First-principles data

Q: What does r2SCAN with HSE06 band edges give for Ti on Y's site in YF3 (space group P63/m) (remark: further charges may be stable)?
A: The zero phonon line (electron capture at charge +1) is 5.61 eV, the relaxation energy (electron capture at charge +1) is 1.93 eV, the mean phonon energy (electron capture at charge +1) is 51 meV, the lower bound on the Huang Rhys factor (electron capture at charge +1) is 37.6, the classical barrier to nonradiative capture (electron capture at charge +1) is 1.75 eV and the emission peak if radiative (electron capture at charge +1) is 3.68 eV.

Task: estimate the r2SCAN+rVV10 result for Cmc21 Si2N2O(110) on P42/nmc ZrO2(001).
Answer: work of separation 2.64 J/m², shortest distance across 1.66 Å and interface dipole 0.611 eV

Q: What does HSE06 hybrid DFT give for Ge migration by the interstitial mechanism in ZnSe (space group F-43m) (zinc-blende, charge +2)?
A: The migration barrier (in all three dimensions) is 0.87 eV.

Q: What does AM05 give for ZrMoSn2S8 (space group #12) (-1.2% axial strain in the [100] direction)?
A: The density of states within about 0.4 eV of the Fermi level is 0.457 states/eV per atom.

Q: What does r2SCAN meta-GGA give for Mn in the Cu matrix?
A: The slope of the stacking-fault energy is -0.413 mJ/m² per at.%, the stacking-fault energy of the pure metal is 51.1 mJ/m² and the volume added per dissolved atom is 3.48 Å³.

Task: estimate the r2SCAN+rVV10 result for a-Ti0.63Nb0.3Ta0.07Ox (remark: a learned potential made the glass).
Answer: harmonic heat capacity (100 K) 0.203 J/(g K), harmonic heat capacity (150 K) 0.323 J/(g K), harmonic heat capacity (200 K) 0.419 J/(g K), harmonic heat capacity (250 K) 0.492 J/(g K), harmonic heat capacity (300 K) 0.546 J/(g K) and harmonic heat capacity (400 K) 0.616 J/(g K)

Task: estimate the r2SCAN meta-GGA result for the (001) facet of LaPdSn (space group #62) (top layer La, then PdSn).
Answer: surface energy 1.2 J/m²

Q: What does r2SCAN with HSE06 band edges give for a vacant Cd site in Cu4CdZnSn2S8 (space group #111) (in the growth limit that most favours this defect) (remark: further charges may be stable)?
A: The formation energy with Fermi level in mid gap is 1.40 eV.

Task: estimate the r2SCAN+rVV10 shifted to the HSE06 gap result for C11H11ClN4O2 (space group #9).
Answer: refractive index at 589 nm (at 36° from a) 1.63, refractive index at 589 nm (at 23° from c) 1.91 and refractive index at 589 nm (along b) 2.01

Task: estimate the HSE06 hybrid DFT result for TaNbV3 (space group #8) (at 9 GPa).
Answer: density of states within about 0.2 eV of the Fermi level 0.898 states/eV per atom

Q: What does r2SCAN meta-GGA give for Ba2InZrO6 (space group #225)?
A: The colour CIELAB (L*) is 26, the colour CIELAB (a*) is 2, the colour CIELAB (b*) is -12 and the colour CIELAB (C*) is 12.

Q: What does r2SCAN+rVV10 shifted to the HSE06 gap give for TlBaTeBr (space group #166)?
A: The refractive index at long wavelengths is 2.43, the electronic permittivity is 5.89, the refractive index at 589 nm is 2.71, the birefringence at long wavelengths is 0.044, the birefringence at 589 nm is 0.024 and the onset of direct absorption at 1 per μm is 2.46 eV.

Task: estimate the HSE06 hybrid DFT result for K3BiSe3 (space group #198).
Answer: calculated least direct gap 2.88 eV, calculated band gap with spin-orbit coupling 2.46 eV and calculated least direct gap with spin-orbit coupling 2.47 eV

Task: estimate the HSE06 hybrid DFT result for GdZn2Al2 (space group #139).
Answer: volume 19 Å³ per atom

Q: What does r2SCAN meta-GGA give for YPdCuSn (space group F-43m)?
A: The elastic constant (C11) is 133 GPa, the elastic constant (C12) is 95.7 GPa and the elastic constant (C44) is 36.7 GPa.

Q: What does r2SCAN meta-GGA give for Rh2PdPt3 (space group P4/mmm)?
A: The elastic constant (C11) is 399 GPa, the elastic constant (C12) is 153 GPa, the elastic constant (C13) is 198 GPa, the elastic constant (C33) is 322 GPa, the elastic constant (C44) is 112 GPa and the elastic constant (C66) is 74.2 GPa.